First-principles data

crystal & space group & theory & remark & result \\
\hline
Np₂LiCs₂S₆ & C2/m & r2SCAN+rVV10 & - & net moment per formula unit 5.00 μB \\
K4UO5 & P-1 & DFT-r2SCAN & - & total magnetic moment 0.00 μB/formula unit \\
Ca7TaSi4O17F & Pc & DFT-r2SCAN & - & magnetic moment 0.00 μB/formula unit \\
Ni₆Pt₅Mn & P4/mmm & DFT-r2SCAN & doubtful: two programs disagree under PBEsol; another spin order may be lower & total spin moment per formula unit 10.80 μB \\
V₄BO₈P & F-43m & r2SCAN+U & - & net magnetic moment 0.00 μB/formula unit \\
Bi₂NiZr₄ & I4/mcm & DFT-PBE & - & total spin moment per formula unit 0.00 μB \\
GaMnPd₂ & Fm-3m & WC & another spin order may be lower & magnetic moment per formula unit 4.18 μB \\
V₃Ag₂Na₃F₂₂ & P-1 & r2SCAN+U+rVV10 & - & magnetic moment 0.00 μB per formula unit \\
SnPd₂Tm & Fm-3m & DFT-HSE06 & other calculations of this phase find no net moment & magnetic moment 1.88 μB/formula unit \\
Hf2CrN3 & P-3m1 & PW91 & not the ground state & magnetic moment per formula unit 2.03 μB \\
LuRb₃As₂O₆ & P-3m1 & DFT-HSE06 & - & net magnetic moment per f.u. 0.00 Bohr magnetons \\
V₂TiO₄ & P-3m1 & r2SCAN+U & the magnetic order is undecided & total magnetic moment per formula unit 0.00 μB \\
CsICl2 & R-3m & DFT-PBE & - & net moment per formula unit 0.00 μB \\
Fe₄WHf & P6₃mc & DFT-r2SCAN & another spin order may be lower & magnetic moment 8.14 μB per formula unit \\
GdGaO3 & C2/m & DFT-PBEsol & another spin order may be lower & magnetic moment per formula unit 7.0 μB \\
Sn₃Mn₃La₂Sr & P4/nmm & DFT-r2SCAN & - & magnetic moment 0.00 μB per formula unit \\
Ga₂NiLa & Cmmm & DFT-r2SCAN & - & net magnetic moment 0.00 μB per formula unit \\
Mn4Zn3GaGe4 & Amm2 & DFT-HSE06 & another spin order may be lower & magnetic moment 15.51 μB per formula unit \\
MoNa₂F₅ & C2/c & r2SCAN+U & - & total magnetic moment per formula unit 3.00 μB \\
VAlCs₂Te₄ & C2 & r2SCAN+rVV10 & another spin order may be lower & net moment per formula unit 2.0 μB \\
Ta₂AgNaO₆ & R3 & DFT-r2SCAN & - & net magnetic moment per f.u. 0.00 Bohr magnetons \\
Ba2RhIrO6 & C2/m & DFT-r2SCAN & - & net magnetisation 0.00 μB per formula unit \\
HgPrTlTe₃ & P6₃mc & r2SCAN+rVV10 & 4f moments left out & net magnetic moment 0.00 μB per formula unit \\
beta-Mg2P2O7 & C2/m & DFT-PBE & - & net magnetic moment per f.u. 0.00 Bohr magnetons \\
MnSnS₃ & P2₁/m & DFT-r2SCAN & another spin order may be lower & total magnetic moment 3.04 μB per formula unit \\
Mg₂TeS & I-42d & r2SCAN+rVV10 & - & net magnetisation 0.00 μB per formula unit \\
Sn3As4 & P-43m & DFT-HSE06 & - & net magnetic moment 0.00 μB per formula unit \\
Zr₈Ni₃N₈S₈ & R-3m & DFT-r2SCAN & - & total spin moment 4.31 μB per formula unit \\
RbSc3Se4 & P63/mmc & r2SCAN+rVV10 & - & total spin moment per formula unit 0.00 μB \\
LiHgSi3B3O12 & P-1 & DFT-r2SCAN & - & total magnetic moment 0.00 μB per formula unit \\
CoIrGe₂ & P4/mmm & DFT (LDA) & - & net magnetisation 0.19 μB per formula unit \\
VSnS₄ & P-3m1 & DFT-PBE & another spin order may be lower & total magnetic moment per formula unit 0.68 μB \\